Computed values

rhombohedral Al4Cu2Fe in R-3m by MACE-MPA-0 (machine-learned potential) -> cell volume (hexagonal axes, Z = 3) 286.8 Å³
AlSiO3 in P-31m by MACE-MPA-0+D3(BJ) (machine-learned potential) -> cell volume (Z = 2) 113.2 Å³
tetragonal ZnCu2Cl4 in P-42m by HSE06 hybrid DFT -> cell volume (7 atoms) 159.1 Å³
C8H8Br2Pt in P21/c by r²SCAN+rVV10 -> volume of the unit cell (76 atoms) 887.7 Å³
orthorhombic CdBiO2I in Cmcm by r²SCAN+rVV10 -> cell volume V 412.4 Å³, number of formula units Z 4
cubic MgKCs2F6 in Fm-3m by r2SCAN meta-GGA -> unit cell volume (Z = 4) 748.0 Å³
tetragonal MoCe2O6 in I-42m by GGA-PBEsol -> cell volume (18 atoms) 272.4 Å³, volume per atom 15.14 Å³
cubic ZnTe (zinc telluride) in F-43m by PBE+D3(BJ) -> unit-cell volume 228.9 Å³, number of atoms in the cell 8, volume per atom 28.61 Å³
monoclinic NbTaTe4 in P2/m by DFT-LDA -> cell volume V 149.7 Å³, number of atoms in the cell 6, volume per atom 24.95 Å³
ScGeSe2I in I-4m2 by GGA-PBEsol -> unit cell volume (Z = 2) 293.6 Å³
hexagonal Ti2Ge in P-62m by r²SCAN+rVV10 -> cell volume 145.1 Å³, number of atoms in the cell 9
cubic AgV3 in Pm-3m by PET-MAD-S 1.6 (machine-learned potential) -> volume of the conventional unit cell 57.81 Å³, number of atoms in the cell 4
monoclinic SnLi2GeS4 in Cm by GGA-PBEsol -> conventional cell volume 326.7 Å³, number of formula units Z 2
monoclinic Ga4P3N in Cm by SevenNet-l3i5 (machine-learned potential) -> conventional cell volume (Z = 2) 295.3 Å³, volume per atom 18.46 Å³
trigonal SnSi3 in P3 by GFN1-xTB (tight binding) -> conventional cell volume 288.6 Å³, number of atoms in the cell 12, volume per atom 24.05 Å³
orthorhombic Pd2Ta in Immm by vdW-DF-cx -> conventional cell volume (6 atoms) 92.07 Å³
orthorhombic Cs2SnO3 (cesium stannate) in Cmcm by r²SCAN+rVV10 -> unit-cell volume 501.1 Å³, number of atoms in the cell 24
monoclinic SnGaBa2As in P21/m by SevenNet-0 (machine-learned potential) -> unit-cell volume (10 atoms) 370.5 Å³
tetragonal Ti4Ba2PbSrO12 in I4/mmm by MACE-MPA-0 (machine-learned potential) -> volume of the unit cell (Z = 2) 510.9 Å³
Sr2CdH6 in I4/mmm by GGA-PBEsol -> unit cell volume (Z = 2) 222.1 Å³
tetragonal Ga4AgBa2Si3 in P-4m2 by r2SCAN meta-GGA -> volume of the unit cell (10 atoms) 219.2 Å³, volume per atom 21.92 Å³
Co2AsP3 in P21 by r2SCAN meta-GGA -> cell volume V 162.4 Å³, number of formula units Z 2, volume per atom 13.53 Å³
Na3PSe3 in P213 by DFT-LDA -> conventional cell volume 648.2 Å³, number of atoms in the cell 28
orthorhombic WIrO5 in Amm2 by GGA-PBEsol -> unit cell volume 182.7 Å³, number of formula units Z 2, volume per atom 13.05 Å³
orthorhombic W6Mo2Ta in Imm2 by EAM (force field) -> unit cell volume (18 atoms) 288.8 Å³, volume per atom 16.05 Å³
orthorhombic TlPbI3 (thallium lead triiodide) in Cmcm by DFT-LDA -> unit cell volume (Z = 4) 761.4 Å³, volume per atom 38.07 Å³
trigonal TiNb2SiC4 in P3m1 by GGA-PBEsol -> conventional cell volume (Z = 1) 101.5 Å³
rhombohedral Zn4HgSe2Te3 in R3m by r2SCAN meta-GGA -> unit cell volume (hexagonal axes) 824.7 Å³, number of atoms in the cell 30
orthorhombic Ca2Cs4Cl4I3Br in Amm2 by PET-OMAD-S (machine-learned potential) -> volume of the conventional unit cell 1080 Å³, number of atoms in the cell 28
Ag3Ge in Pm-3m by r2SCAN meta-GGA -> volume of the conventional unit cell 69.41 Å³, number of formula units Z 1
trigonal Cu2ZrP2 in P-3m1 by r2SCAN meta-GGA -> cell volume 76.95 Å³, number of atoms in the cell 5
triclinic Hg3Br5F in P-1 by r²SCAN+rVV10 -> unit cell volume (Z = 2) 532.3 Å³